Task: estimate the DFT-HSE06 result for Cs2CaCd2Te4 (C2/m).
Answer: calculated band gap 2.35 eV

Q: What does r2SCAN + spin-orbit coupling give for electron carriers in CdHg₂MgTe₄ (I4̄2m) (remark: The undoped crystal's own electrons and holes change the coefficient by 10 μV/K or more up to 10¹⁸ per cm³ at 900 K, and the second set's often at heavier doping and lower temperature too. Those values hang on the gap, and on giving electrons and holes the same relaxation time. r2SCAN usually makes a gap too narrow. HSE06 gives these bands a gap of 0.85 eV)?
A: The thermoelectric power at 900 K and a carrier density of 1e+18 cm⁻³ is -257 uV/K and the thermoelectric power at 900 K and a carrier density of 1e+19 cm⁻³ is -154 uV/K.

Q: What does DFT-r2SCAN give for EuCd (Pm-3m)?
A: The shear modulus G is 21.2 GPa, the Young's modulus of elasticity is 52.8 GPa, the Poisson ratio is 0.24, the volumetric mass density is 7.36 g/cc, the bulk modulus under hydrostatic loading is 34.2 GPa and the universal anisotropic index is 1.1.

Q: What does MACE-MPA-0 (machine-learned potential) give for Pt₂VLi (P4/mmm)?
A: The formation energy from the elements is -0.59 eV per atom.

Task: estimate the DFT-r2SCAN result for Fe₈Hf₃Mg (R3m).
Answer: total magnetic moment per atom 1.23 μ_B/atom

Q: What does DFT-HSE06 give for Fe2TeO6 (P42/mnm)?
A: The calculated smallest valence-to-conduction band separation at the same k-point is 3.34 eV and the calculated band gap including spin-orbit coupling is 3.31 eV.

Task: estimate the r2SCAN+U result for Mn₃P₄O₁₄ (P1).
Answer: C24 3.7 GPa, C25 20.4 GPa, C26 18.7 GPa, C34 -0.2 GPa, C35 17.2 GPa and C36 4.6 GPa

Q: What does DFT-r2SCAN give for BaCuS2 (P4/nmm)?
A: The ħω_p is 3.35 eV, the √⟨v_F²⟩ is 4.85 ×10⁵ m/s, the ρλ is 23.5 ×10⁻¹⁶ Ω m², the lowest plasma frequency ωp is 1.40 eV, the maximum plasma frequency is 3.98 eV and the product of resistivity and electron mean free path along the most favourable axis is 17.7 ×10⁻¹⁶ Ω m².

Q: What does DFT-PBEsol give for GdSbSO₂ (Cm)?
A: The volumetric mass density is 5.837 g/cc, the average nearest-neighbor distance ⟨dNN⟩ is 2.214 Å, the lattice parameter a is 8.569 Å, the lattice constant b is 10.64 Å, the unit-cell edge length c is 4.299 Å and the β angle of the conventional unit cell is 95.39 °.

Q: What does revPBE0 give for WMoO6 (R3m) (at 8 GPa) (remark: without LO-TO splitting)?
A: The top zone-centre optical mode is 1134 cm⁻¹.

Q: What does DFT-r2SCAN give for Y2Pt3Al4Ge (P-4m2)?
A: The n(Y 4d) per atom summed over filled states is 2.0, the yttrium 4d band centre (filled states only, Fermi level at zero) is -2.46 eV, the n(Pt 5d) per atom summed over filled states is 9.1, the platinum 5d band centre (filled states only, Fermi level at zero) is -3.92 eV, the n(Al 3p) per atom summed over filled states is 2.2 and the aluminum 3p band centre (filled states only, Fermi level at zero) is -3.56 eV.

Q: What does DFT-r2SCAN give for Zn₁₀Cu₂Hf (Fmmm)?
A: The B0 is 116 GPa.

Q: What does DFT-HSE06 give for Al₆ZrHf₃Sc₂ (Imm2)?
A: The calculated band gap is 0.00 eV.

Task: estimate the DFT-HSE06 result for substitutional gallium on the silicon site in LaKSiSe₄ (P2₁) (1/4 substitution).
Answer: calculated widest band gap in the vicinity of the Fermi level 2.396 eV and calculated gap between the highest occupied and lowest unoccupied levels 0.000 eV

Q: What does rVV10 give for ZrSn₂Se₆ (R3̄) ((0001) biaxial strain, ε = -3.6%) (remark: doubtful: the gap is so narrow that the bands may be crossed or inverted)?
A: The calculated band gap is 0.04 eV.

Q: What does DFT-r2SCAN give for InBa₄SbO₈ (Cmmm) (at T = 600 K)?
A: The median phonon mean free path for heat conduction is 12 nm, the κ-weighted median phonon speed is 2.5 km s⁻¹ and the thermal-conductivity-weighted median phonon lifetime is 4.4 ps.